DFT results

InGeWO6 (space group P4_2nm) by r2SCAN+U => S_vib(50 K) 7.2 J/(mol K), S_vib(100 K) 33.3 J/(mol K), S_vib(200 K) 96.3 J/(mol K), S_vib(298 K) 154.8 J/(mol K), S_vib(600 K) 286.2 J/(mol K), S_vib(1000 K) 394.2 J/(mol K)
NiAgTe (space group F-43m), fixed NiCuTe cell by PBEsol+DMFT => Sommerfeld parameter γ 4.038 mJ/(mol K²)
YAgAs2 (space group P4/nmm) by r²SCAN => energy above the hull (EAH) 49 meV atom⁻¹, cohesive energy 4.04 eV atom⁻¹, total density of states (TDOS) at E_F 0.20 per eV per atom, bare linear specific-heat coefficient γ_b 1.88 mJ/(mol K²), mass density 7.02 g/cm^3
Ba2Sn3O8 (space group C2/m) by r²SCAN => S_vib(50 K) 26 J/(mol K), S_vib(100 K) 84 J/(mol K), S_vib(200 K) 196 J/(mol K), S_vib(298 K) 290 J/(mol K), S_vib(600 K) 490 J/(mol K), S_vib(1000 K) 649 J/(mol K)
TiMn2As4 (space group C2/m) by r²SCAN => energy above the hull (EAH) 99 meV atom⁻¹, cohesive energy 3.70 eV atom⁻¹, total density of states (TDOS) at E_F 0.42 per eV per atom, bare linear specific-heat coefficient γ_b 6.86 mJ/(mol K²), mass density 5.85 g/cm^3
Nb6FePd (space group I4/mmm) by r²SCAN => energy above the hull (EAH) 102 meV atom⁻¹, cohesive energy 5.93 eV atom⁻¹, total density of states (TDOS) at E_F 1.01 per eV per atom, bare linear specific-heat coefficient γ_b 18.96 mJ/(mol K²), mass density 8.81 g/cm^3
Na2B2S5 (space group Pnma) by r²SCAN => isochoric molar heat capacity at 50 K 61.2 J/(mol K), isochoric molar heat capacity at 100 K 109.8 J/(mol K), isochoric molar heat capacity at 200 K 156.6 J/(mol K), isochoric molar heat capacity at 298 K 180.0 J/(mol K), isochoric molar heat capacity at 600 K 208.8 J/(mol K), isochoric molar heat capacity at 1000 K 217.8 J/(mol K)
Y3Au4 (space group R-3) by r²SCAN => energy above the hull (EAH) 10 meV atom⁻¹, cohesive energy 4.65 eV atom⁻¹, total density of states (TDOS) at E_F 0.45 per eV per atom, bare linear specific-heat coefficient γ_b 7.49 mJ/(mol K²), mass density 11.2 g/cm^3, SOC-corrected formation energy -0.958 eV atom⁻¹